First-principles data

HSE gives Cs2KRbPt2C4 in Cm a lowest optical phonon at the zone centre (negative if imaginary) of 32.16 cm⁻¹.
HSE gives B19 WIr ((100) plane strained biaxially by +1.5%) a lowest optical phonon at the zone centre (negative if imaginary) of 72.52 cm⁻¹.
r²SCAN gives Zn4SeS2Te in I-4 (+1% biaxial strain in the (100) plane) a lowest optical phonon at the zone centre (negative if imaginary) of 74.42 cm⁻¹, a mean electronic relative permittivity of 6.353 and a long-wavelength refractive index (mean over directions) of 2.521.
GGA-PBEsol predicts that MnZrF6 in R-3 (in the unit cell of MnVF6) has a lowest optical phonon at the zone centre (negative if imaginary) of 93.19 cm⁻¹.